| Crystal | Symmetry | System | measured | Theory | Remark | Result |
|---|---|---|---|---|---|---|
| Co7 Pt1 | Immm | - | - | EAM (force field) | - | average volume per atom 11.5 Å³ per atom |
| B2 Hf2 Zn1 | Cmmm | - | - | DFT (r2SCAN) | - | partial DOS of Hf 5d states at EF per eV and Hf atom 0.34; partial DOS of Zn 3d states at EF per eV and Zn atom 0.010; partial DOS of B 2p states at EF per eV and B atom 0.078 |
| zinc-blende ZnS | - | - | formation enthalpy -205.98 kJ/mol (sphalerite, 298.15 K) | BEEF-vdW | - | ΔHf -0.84 eV/atom |
| B1 Bi1 S4 Sn1 | P21 | - | - | r2SCAN+rVV10 and r2SCAN | signs depend on the cell's orientation | piezoelectric strain tensor component d14 1.1 pC/N; piezoelectric strain tensor component d16 -7.4 pC/N; piezoelectric strain tensor component d21 -7.4 pC/N; piezoelectric strain tensor component d22 3.1 pC/N; piezoelectric strain tensor component d23 -2.2 pC/N; piezoelectric strain tensor component d25 26.7 pC/N |
| Al24 Pt9 Y4 | P-1 | - | - | DFT (r2SCAN) | - | number of electrons outside the atoms per formula unit 0.56 |
| Cd1 S5 Zn4 | P3m1 | electrons | - | HSE06 + spin-orbit coupling | - | Seebeck coefficient at 900 K and a carrier concentration of 1e+18 cm⁻³ -436 uV/K; Seebeck coefficient at 900 K and a carrier concentration of 1e+19 cm⁻³ -240 uV/K; Seebeck coefficient at 900 K and a carrier concentration of 1e+20 cm⁻³ -72 uV/K |
| Cd1 F8 Rb3 Tl3 | R-3m | - | - | DFT (r2SCAN) | - | theoretical band gap 4.21 eV |
| Si2ON2 | Cmc21 | N on Si's site, in the growth that favours it most | - | r2SCAN with HSE06 band edges | - | formation energy (charge +1, Fermi level at VBM) 8.33 eV; formation energy (charge 0, Fermi level at VBM) 10.38 eV; formation energy (charge -1, Fermi level at VBM) 13.74 eV; formation energy (charge -2, Fermi level at VBM) 17.47 eV; formation energy (charge -3, Fermi level at VBM) 22.05 eV |
| tetragonal CoPt(001)/triclinic HZO(001) [baddeleyite (001)] | - | - | - | r2SCAN+rVV10 | this method failed a lab check: work of separation | work of separation 1.89 J/m² |
| O6 Os1 Rb2 Sr1 | Fm-3m | - | - | DFT (PBEsol) | - | ΔHf -1.76 eV/atom |
| Zn4Se3S | P-43m | Al on Zn's site, in the growth that favours it most | - | r2SCAN with HSE06 band edges | - | formation energy (charge +1, Fermi level at VBM) -1.44 eV; formation energy (charge 0, Fermi level at VBM) 1.11 eV |
| Bi1 Cu3 Ni4 O12 | Im-3 | - | - | r2SCAN+U | - | d(log moment)/d(log volume) 1.64; modulus of hydrostatic compression 201 GPa |
| LaAlGe | I41md | neutral La vacancy, La-rich | - | DFT (r2SCAN) | - | formation energy E_f 3.78 eV |
| Cu2CdSiSe3S | Cm | Al on Si's site, in the growth that favours it most | - | r2SCAN with HSE06 band edges | - | formation energy (charge 0, Fermi level at VBM) 1.18 eV; formation energy (charge -1, Fermi level at VBM) 1.26 eV |
| Al2 Mn7 | P-3m1 | - | - | PET-OMat-S (machine-learned potential) | - | average volume per atom 11.6 Å³ per atom |
| Bi2O2(TeO3) | Aem2 | - | - | r2SCAN+rVV10 | - | specific heat cv at 298 K 0.263 kJ/(kg K) |
| Ga1 Ge1 Se1 | R-3m | - | - | r2SCAN+rVV10 | - | root-mean-square displacement of gallium along the c axis at 298 K 0.116 Å; root mean square atomic displacement (Ga, ⊥ c, 298 K) 0.108 Å; root-mean-square displacement of germanium along the c axis at 298 K 0.111 Å; root mean square atomic displacement (Ge, ⊥ c, 298 K) 0.108 Å; root-mean-square displacement of selenium along the c axis at 298 K 0.121 Å; root mean square atomic displacement (Se, ⊥ c, 298 K) 0.101 Å |
| C13H14BrNO2S2 | P-1 | - | - | r2SCAN+rVV10 | - | energy separation ΔE to the next valence band 0.01 eV |
| monolayer ZrSe3 on As(0001) | - | - | - | r2SCAN+rVV10 | - | unrelaxed work of separation W_sep 0.290 J/m²; interface distance d 3.357 Å; work function Φ of the contact 4.486 eV; sheet-induced vacuum level shift 0.470 eV |
| B2 Ba1 S5 Sr1 | P1 | - | - | rSCAN | doubtful: it includes the strain energy of another functional's geometry | mixing energy relative to Sr2B2S5 and Ba2B2S5 in the P1 structure 17.46 meV/atom |
| Ac1 Fe1 H6 Na1 | P3m1 | - | - | DFT (r2SCAN) | - | effective mass of electrons 0.99 mₑ |
| P42/mnm MgF2(100) on Fm-3m Ag(100) | - | - | - | r2SCAN+rVV10 | this method missed its lab check | film material's bulk k-value (static, out-of-plane) 5.29; bulk-crystal electronic permittivity of the film material in the film's out-of-plane direction 1.96 |
| Au1 N2 Ti4 Zn1 | P-6m2 | - | - | DFT (r2SCAN) | - | shear modulus G 94.5 GPa; elastic modulus 239 GPa; ν 0.26; calculated density 7.59 g/cm³; modulus of hydrostatic compression 169 GPa; A^U 0.21 |
| Y4RuGe8 | Pmm2 | - | - | DFT (r2SCAN) | - | lightness (L*) 73; CIE a* 2; b* 1; chroma in the CIE L*a*b* colour space 2 |